r²SCAN run on orthorhombic La₂Rh₃Sn₅ (space group #72) finished: states at the Fermi level = 0.48 per eV per atom
r²SCAN run on HfRhPdSn (space group F-43m) finished: states at the Fermi level = 0.53 per eV per atom
r²SCAN run on rhombohedral LaRh₂PdGa₄ (space group #166) finished: states at the Fermi level = 0.43 per eV per atom
r²SCAN run on tetragonal Mn₄Ni₁₅Sb (space group #123) finished: states at the Fermi level = 0.48 per eV per atom
r²SCAN run on rhombohedral Ga₇Sn₆ (space group #166) finished: states at the Fermi level = 0.39 per eV per atom
r²SCAN run on TmFe4Al8 (space group I4/mmm) finished: states at the Fermi level = 0.46 per eV per atom
r2SCAN+U run on trigonal BiCoPdO₆ (space group #163) finished: states at the Fermi level = 0.096 per eV per atom
r²SCAN run on monoclinic TaRh₂Ir₈ (space group #12) finished: states at the Fermi level = 0.89 per eV per atom
r2SCAN+rVV10 run on monoclinic Ag₃Br₃Cl₂ (space group #8) finished: states at the Fermi level = 0.17 per eV per atom
r²SCAN run on tetragonal Sc₂Cu₂In (space group #127) finished: states at the Fermi level = 0.69 per eV per atom
r²SCAN run on monoclinic Zr₈C₂O (space group #12) finished: states at the Fermi level = 0.48 per eV per atom
r²SCAN run on orthorhombic YRuCu (space group #74) finished: states at the Fermi level = 0.56 per eV per atom
r²SCAN run on monoclinic Au₂GaBi (space group #12) finished: states at the Fermi level = 0.39 per eV per atom
r²SCAN run on monoclinic Sr₃Ir₂As₄ (space group #12) finished: states at the Fermi level = 0.38 per eV per atom
r²SCAN run on tetragonal ZrPd₆Zn (space group #123) finished: states at the Fermi level = 0.68 per eV per atom
r2SCAN+rVV10 run on HgPtCl5 (space group C2/c) finished: states at the Fermi level = 0.074 per eV per atom
r²SCAN run on RhPt2Zn (space group P4/mmm) finished: states at the Fermi level = 0.57 per eV per atom
r²SCAN run on Y3Ir2PdIn2Sn (space group Amm2) finished: states at the Fermi level = 0.70 per eV per atom
r²SCAN run on hexagonal MoCo₅ (space group #189) finished: states at the Fermi level = 0.95 per eV per atom
r²SCAN run on monoclinic Ba₃Th₂UN₆ (space group #12) finished: states at the Fermi level = 0.21 per eV per atom
r²SCAN run on orthorhombic Ti₃Zn₂Sn (space group #65) finished: states at the Fermi level = 0.24 per eV per atom
r²SCAN run on monoclinic Y₃Sc₄Se₈ (space group #12) finished: states at the Fermi level = 0.47 per eV per atom
r²SCAN run on hexagonal Sc₂HfZn₆ (space group #191) finished: states at the Fermi level = 0.54 per eV per atom
r²SCAN run on orthorhombic NiPt₃ (space group #59) finished: states at the Fermi level = 1.15 per eV per atom
r²SCAN run on hexagonal Mg₃Ag (space group #185) finished: states at the Fermi level = 0.30 per eV per atom
r²SCAN run on trigonal PdTi₃S₆ (space group #163) finished: states at the Fermi level = 0.29 per eV per atom
r²SCAN run on Zr5SiBi3 (space group P63/mcm) finished: states at the Fermi level = 0.46 per eV per atom
r²SCAN run on rhombohedral K₃Ba₃IrO₈ (space group #166) finished: states at the Fermi level = 0.64 per eV per atom
r²SCAN run on YMgIn2 (space group P4/mmm) finished: states at the Fermi level = 0.29 per eV per atom
r²SCAN run on orthorhombic CaY₃Au₂ (space group #26) finished: states at the Fermi level = 0.85 per eV per atom
r²SCAN run on orthorhombic RhGa₂ (space group #62) finished: states at the Fermi level = 0.18 per eV per atom
r²SCAN run on cubic Ca₂Rh (space group #225) finished: states at the Fermi level = 0.85 per eV per atom